[r2SCAN] HoScS3 [Pnma]: spontaneous polarization = 0.0 μC/cm²
[r²SCAN+U] Ca2MnWO6 [R3]: spontaneous polarization = 44.2 μC/cm², barrier height for polarisation switching, upper bound = 8.3 meV atom⁻¹, polar double-well depth (upper bound) = 8.3 meV atom⁻¹, upper limit on the intrinsic ferroelectric switching field E_sw = 4.8 MV/cm, excess energy of the non-polar reference phase over the polar crystal = 8.3 meV atom⁻¹
[r2SCAN] hexagonal YGaO3 [P63cm]: spontaneous polarization = 6.5 μC/cm², barrier height for polarisation switching, upper bound = 3.0 meV atom⁻¹, polar double-well depth (upper bound) = 3.0 meV atom⁻¹, upper limit on the intrinsic ferroelectric switching field E_sw = 9.2 MV/cm, excess energy of the non-polar reference phase over the polar crystal = 3.0 meV atom⁻¹
[r2SCAN] CaAl12O19 (calcium hexaluminate) [P6_3mc]: spontaneous polarization = 3.4 μC/cm², barrier height for polarisation switching, upper bound = 0.3 meV atom⁻¹, polar double-well depth (upper bound) = 0.3 meV atom⁻¹, upper limit on the intrinsic ferroelectric switching field E_sw = 2.5 MV/cm, excess energy of the non-polar reference phase over the polar crystal = 0.3 meV atom⁻¹
[r2SCAN] BaTi2O5 (BT2) [C2]: spontaneous polarization = 14.2 μC/cm², barrier height for polarisation switching, upper bound = 2.6 meV atom⁻¹, polar double-well depth (upper bound) = 2.6 meV atom⁻¹, upper limit on the intrinsic ferroelectric switching field E_sw = 3.6 MV/cm, excess energy of the non-polar reference phase over the polar crystal = 2.6 meV atom⁻¹
[r²SCAN+rVV10] Ba(NH3)2(BH4)2 [Pnc2]: spontaneous polarization = 0.0 μC/cm², barrier height for polarisation switching, upper bound = 0.4 meV atom⁻¹, polar double-well depth (upper bound) = 0.4 meV atom⁻¹, excess energy of the non-polar reference phase over the polar crystal = 0.4 meV atom⁻¹
[r²SCAN+rVV10] BaSn2O2(OH)2 [P2_1/m]: spontaneous polarization = 0.0 μC/cm²